According to PBE+U, Cs2RbNiF5 (P4/mbm) has a unit cell volume of 416.7 Å³ and a number of formula units Z of 2. According to SevenNet-0 (machine-learned potential), La3B2N4 (Immm) has a unit-cell volume of 257.4 Å³, a number of formula units Z of 2 and a volume per atom of 14.30 Å³. According to r2SCANh, Cu4Al4MoO4(SO4)7 (Cm) has a cell volume of 1231 Å³ and a number of atoms in the cell of 96. According to PET-OMAD-S (machine-learned potential), Sn2SiGe3N8 (Pm) has a volume of the conventional unit cell of 187.0 Å³ and a number of atoms in the cell of 14. At the DFT (PBEsol) level, Ga2PN (P3m1) shows a conventional cell volume (Z = 1) of 62.09 Å³ and a volume per atom of 15.52 Å³. According to PET-MAD-S 1.6 (machine-learned potential), WO3 (Pm-3m) has a cell volume V of 54.68 Å³ and a number of formula units Z of 1. At the vdW-DF-C09 level, ZrTiGe2 (Cmmm) shows a unit-cell volume of 139.1 Å³, a number of formula units Z of 2 and a volume per atom of 17.38 Å³. According to PET-OMat-S (machine-learned potential), tetragonal silver gallium sulfide has a unit cell volume (Z = 4) of 353.7 Å³.